DFT results

According to PET-OMAD-S (machine-learned potential), BPS4 (I-4) has a lowest zone-centre optic mode frequency (negative when imaginary) of 120.1 cm-1, a directionally averaged lattice thermal conductivity κL at 300 K of 15.43 W/mK, an in-plane (⊥ c) lattice thermal conductivity at 300 K of 14.62 W/mK, a lattice contribution to the c-axis thermal conductivity at 300 K of 17.03 W/mK and a Tr(κL)/3 at 300 K with zero isotopic mass variance of 15.66 W/mK. At the PET-OMat-S (machine-learned potential) level, CdAg6Cl8 (Fm-3m) shows a lowest zone-centre optic mode frequency (negative when imaginary) of 32.11 cm-1. At the SevenNet-0 (machine-learned potential) level, cubic ReO3 (Pm-3m) (at 5 GPa) shows a lowest zone-centre optic mode frequency (negative when imaginary) of 115.1 cm-1. As measured, WC (P-6m2) has a resistivity of 19.2 μΩ cm (WC type) and a resistivity of 19.2 μΩ cm (printed as conductivity). At the PBEsol level, hexagonal WC shows a lowest zone-centre optic mode frequency (negative when imaginary) of 590.8 cm-1, an ab-plane electron-phonon resistivity at 300 K of 11.11 micro-ohm cm, a phonon resistivity ρph parallel to c at T = 300 K of 11.21 micro-ohm cm, an electron-phonon coupling parameter of 0.155 and an electron mean free path at 300 K of 25.12 nm. At the Stillinger-Weber (force field) level, ZnTe (F-43m) (+1.6% biaxial strain in the (001) plane) shows a lowest zone-centre optic mode frequency (negative when imaginary) of 274.5 cm-1. At the PBEsol level, GePdSi (P4/nmm) shows a lowest zone-centre optic mode frequency (negative when imaginary) of -166.3 cm-1. According to PBEsol, GaAl2P2Sb (P3m1) (uniaxially strained by +2% along [0001]) has a lowest zone-centre optic mode frequency (negative when imaginary) of 59.02 cm-1. At the EAM (force field) level, α-Zr (external pressure of 4.5 GPa) shows a lowest zone-centre optic mode frequency (negative when imaginary) of 77.89 cm-1. According to rev-vdW-DF2, 2H-MoSSe has a lowest zone-centre optic mode frequency (negative when imaginary) of 28.29 cm-1, a directionally averaged lattice thermal conductivity κL at 300 K of 39.84 W/mK, an in-plane (⊥ c) lattice thermal conductivity at 300 K of 57.95 W/mK, a lattice contribution to the c-axis thermal conductivity at 300 K of 3.617 W/mK and a Tr(κL)/3 at 300 K with zero isotopic mass variance of 45.12 W/mK. According to PBEsol, TiNbC (P3m1) has a lowest zone-centre optic mode frequency (negative when imaginary) of 189.7 cm-1. According to PET-OMat-S (machine-learned potential), 4H-Ge (P6_3/mmc) ((0001) in-plane biaxial strain of -2.4%) has a lowest zone-centre optic mode frequency (negative when imaginary) of 46.69 cm-1. At the r2SCAN level, WMoC (P3m1) shows a lowest zone-centre optic mode frequency (negative when imaginary) of 159.8 cm-1, an ab-plane electron-phonon resistivity at 300 K of 17.16 micro-ohm cm, a phonon resistivity ρph parallel to c at T = 300 K of 10.02 micro-ohm cm, an electron-phonon coupling parameter of 0.560 and an electron mean free path at 300 K of 5.822 nm. According to r2SCAN, Nb2C (P-3m1) (-1% biaxial strain in the (0001) plane) has a lowest zone-centre optic mode frequency (negative when imaginary) of 157.5 cm-1. At the PET-OMAD-S (machine-learned potential) level, δ-TiH2 (Fm-3m) (external pressure of 4 GPa) shows a lowest zone-centre optic mode frequency (negative when imaginary) of 1230 cm-1. According to PBEsol, Ta2CoNi (Pmmm) has a lowest zone-centre optic mode frequency (negative when imaginary) of 68.29 cm-1, an electron-phonon coupling parameter of 0.652 and an electron mean free path at 300 K of 3.442 nm. According to PBEsol, ScInAlN3 (P3m1) has a lowest zone-centre optic mode frequency (negative when imaginary) of 132.0 cm-1, a mean clamped-ion dielectric constant of 8.212, a mean coefficient of linear thermal expansion at T = 300 K of 8.996 ppm/°C, an in-plane (⊥ c) coefficient of linear thermal expansion at 300 K of 8.955 ppm/°C, an αc at 300 K of 9.077 ppm/°C and a macroscopic Grüneisen parameter at 300 K of 1.925.